Computed values

Cr1 F6 Fe1 (R-3), at 600 K by r2SCAN+U => phonon thermal conductivity (κph) 4.9 W/(m·K), monoisotopic lattice thermal conductivity 4.9 W/(m·K), lattice thermal conductivity of a polycrystal with 100 nm grains 4.2 W/(m·K), lattice thermal diffusivity 1.5 mm²/s, volumetric heat capacity at constant volume 3.24 MJ/(m³ K), heat-capacity-weighted anharmonic linewidth (% of frequency) 4.4
Ag1 Al5 Te8 (P-42m), at 300 K by r2SCAN+rVV10 => phonon thermal conductivity (κph) 2.7 W/(m·K), monoisotopic lattice thermal conductivity 2.8 W/(m·K), lattice thermal conductivity of a polycrystal with 100 nm grains 1.8 W/(m·K), lattice thermal diffusivity 2.2 mm²/s, volumetric heat capacity at constant volume 1.24 MJ/(m³ K), heat-capacity-weighted anharmonic linewidth (% of frequency) 1.1
NaErSe2 (R-3m), at 600 K by DFT (r2SCAN) => phonon thermal conductivity (κph) 1.6 W/(m·K), monoisotopic lattice thermal conductivity 1.6 W/(m·K), lattice thermal conductivity of a polycrystal with 100 nm grains 1.4 W/(m·K), lattice thermal diffusivity 0.97 mm²/s, volumetric heat capacity at constant volume 1.64 MJ/(m³ K), heat-capacity-weighted anharmonic linewidth (% of frequency) 5.0
Co1 Mg5 O6 (C2/m), at 600 K by r2SCAN+U => phonon thermal conductivity (κph) 11 W/(m·K), monoisotopic lattice thermal conductivity 11 W/(m·K), lattice thermal conductivity of a polycrystal with 100 nm grains 7.7 W/(m·K), lattice thermal diffusivity 2.7 mm²/s, volumetric heat capacity at constant volume 4.10 MJ/(m³ K), heat-capacity-weighted anharmonic linewidth (% of frequency) 2.4
Au2Ga2Se3S (C2), at 600 K by DFT (r2SCAN) => phonon thermal conductivity (κph) 0.48 W/(m·K), monoisotopic lattice thermal conductivity 0.48 W/(m·K), lattice thermal conductivity of a polycrystal with 100 nm grains 0.40 W/(m·K), lattice thermal diffusivity 0.28 mm²/s, volumetric heat capacity at constant volume 1.70 MJ/(m³ K), heat-capacity-weighted anharmonic linewidth (% of frequency) 6.8
Ag3 Mg2 O6 Pt1 (C2/m), at 600 K by DFT (r2SCAN) (remark: metallic, and in good metals electrons carry most of the heat; the lattice part leaves out scattering by electrons, so may be too high) => a-axis lattice thermal conductivity 5.2 W/(m·K), κ_lat (b axis) 5.0 W/(m·K), c-axis phonon thermal conductivity kph 10 W/(m·K)
Ca2HfO4 (Pbam), at 600 K by DFT (r2SCAN) => phonon thermal conductivity (κph) 4.5 W/(m·K), monoisotopic lattice thermal conductivity 4.5 W/(m·K), lattice thermal conductivity of a polycrystal with 100 nm grains 3.6 W/(m·K), lattice thermal diffusivity 1.5 mm²/s, volumetric heat capacity at constant volume 2.98 MJ/(m³ K), heat-capacity-weighted anharmonic linewidth (% of frequency) 4.3
wurtz-kesterite Li2ZnGeSe4, at 300 K by DFT (r2SCAN) => a-axis lattice thermal conductivity 4.7 W/(m·K), κ_lat (b axis) 4.3 W/(m·K), c-axis phonon thermal conductivity kph 4.4 W/(m·K)